First-principles data

* GaZrCl [P4/nmm]: r²SCAN unit cell volume (Z = 2) 119.9 Å³
* BaFe2PAs [Fmm2]: HISS+SOC unit cell volume 363.6 Å³, number of atoms in the cell 20
* Ru2CoNi2Al5 [P4/mmm]: GGA-PBEsol unit cell volume 122.8 Å³, number of formula units Z 1
* hexagonal CuSnP [P-6m2]: r²SCAN unit cell volume 56.79 Å³, number of atoms in the cell 3, volume per atom 18.93 Å³
* tetragonal Ba2Mg2As2O [I4/mmm]: SevenNet-l3i5 (machine-learned potential) unit cell volume (Z = 2) 349.1 Å³
* Sc3CuAu2Si3 [Amm2]: GGA-PBE unit cell volume 305.2 Å³, number of atoms in the cell 18
* rhombohedral Be3ZnS3Te [R3m]: HSE unit cell volume (hexagonal axes, 24 atoms) 421.5 Å³, volume per atom 17.56 Å³
* C40 VSi2 [P6_422]: GGA-PBEsol unit cell volume 112.1 Å³, number of atoms in the cell 9
* NbP [I41md]: SevenNet-0 (machine-learned potential) unit cell volume (8 atoms) 129.6 Å³, volume per atom 16.20 Å³
* tetragonal PdAu2Sn2Sb [P-4m2]: LDA unit cell volume (6 atoms) 133.4 Å³
* orthorhombic Cr3B4 [Immm]: optB88-vdW unit cell volume 112.0 Å³, number of atoms in the cell 14
* Cu9AlIn2 [Immm]: r²SCAN unit cell volume (24 atoms) 317.9 Å³
* MnCoZn4 [P4/mmm]: r²SCAN (remark: doubtful: the cell isn't fully relaxed) unit cell volume 80.50 Å³, number of formula units Z 1
* B2 ZrRu [Pm-3m]: GGA-PBEsol unit cell volume 33.74 Å³, number of atoms in the cell 2, volume per atom 16.87 Å³
* rhodochrosite (MnCO3) [R-3c]: GGA-PBEsol unit cell volume (hexagonal axes) 298.5 Å³, number of atoms in the cell 30
* rhombohedral GeSi8C [R3m]: r²SCAN unit cell volume (hexagonal axes, 30 atoms) 551.6 Å³